r2SCAN+rVV10 predicts that TaN(112̄0) [P6̄2m] deposited on tetragonal BaTiO₃(100) has a shortest interatomic distance across the interface of 1.85 Å. r2SCAN+rVV10 gives tetragonal TiAl(101) deposited on rhombohedral ZnGeO₃(0001) a shortest interatomic distance across the interface of 2.25 Å and a dipole-induced potential shift at the interface of 0.75 eV. r2SCAN+rVV10 gives hexagonal Pm(0001) deposited on monoclinic ScAl₃N₄(010) [wurtzite (11-20)] a shortest interatomic distance across the interface of 2.26 Å and a dipole-induced potential shift at the interface of 0.27 eV. r2SCAN+rVV10 predicts that cubic ScNi₂(111) deposited on cubic CaO(100), fit 2 has a shortest interatomic distance across the interface of 2.10 Å and a dipole-induced potential shift at the interface of 2.58 eV. r2SCAN+rVV10 predicts that Fm-3m YSb(100) on R-3m NiBr2(0001) has a shortest interatomic distance across the interface of 3.84 Å and a dipole-induced potential shift at the interface of -0.83 eV. r2SCAN+rVV10 gives cubic Ag(111) deposited on cubic ZnS(111)A a shortest interatomic distance across the interface of 2.73 Å and a dipole-induced potential shift at the interface of 0.307 eV. r2SCAN+rVV10 gives cubic TaN(100) deposited on tetragonal Mg₂NF(001) a shortest interatomic distance across the interface of 2.13 Å and a dipole-induced potential shift at the interface of 0.928 eV. r2SCAN+rVV10 predicts that orthorhombic W₂C(010) deposited on cubic BP(110) has a shortest interatomic distance across the interface of 1.59 Å and a dipole-induced potential shift at the interface of -0.761 eV. r2SCAN+rVV10 predicts that rhombohedral LaCuO₃(101̄4) deposited on orthorhombic Cs₂Se₃(010) has a shortest interatomic distance across the interface of 2.03 Å and a dipole-induced potential shift at the interface of 2.74 eV. r2SCAN+rVV10 predicts that orthorhombic SrCO₃(001) deposited on tetragonal Ba₂TiSi₂O₈(110), fit 2 has a shortest interatomic distance across the interface of 2.02 Å. r2SCAN+rVV10 predicts that monoclinic Cu₆Sn₅(100) deposited on cubic ZrO₂(110) has a shortest interatomic distance across the interface of 2.11 Å and a dipole-induced potential shift at the interface of 1.65 eV. r2SCAN+rVV10 predicts that cubic Ir(100) deposited on tetragonal CaZnF₄(001) has a shortest interatomic distance across the interface of 2.12 Å and a dipole-induced potential shift at the interface of -0.0318 eV. r2SCAN+rVV10 gives cubic BaMoO₃(100) deposited on monoclinic Ba₂ZnO₃(001) a shortest interatomic distance across the interface of 1.93 Å. r2SCAN+rVV10 gives cubic NbN(100) deposited on orthorhombic Zn₂SnO₄(001) [spinel (100)] a shortest interatomic distance across the interface of 2.15 Å and a dipole-induced potential shift at the interface of -0.48 eV. r2SCAN+rVV10 predicts that orthorhombic Ag₃Sn(100) deposited on 4H SiC(101̄0) has a shortest interatomic distance across the interface of 2.18 Å and a dipole-induced potential shift at the interface of -0.76 eV. r2SCAN+rVV10 predicts that cubic Pt(111) deposited on orthorhombic Ag₃AsS₄(010) has a shortest interatomic distance across the interface of 2.24 Å and a dipole-induced potential shift at the interface of 0.550 eV.